First-principles data

Compound; Space group; Theory; Result
NaAlGe; P4/nmm; DFT-r2SCAN; cell volume V (6 atoms) 126.4 Å³
Sn3Ge5; Pm; DFT-PBEsol; cell volume V (16 atoms) 433.5 Å³
TaNbS4; P-3m1; rVV10; "cell volume V 237.4 Å³; number of atoms in the cell 12"
Ta2WN3; P3; MACE-MPA-0 (machine-learned potential); "cell volume V 132.3 Å³; number of atoms in the cell 12"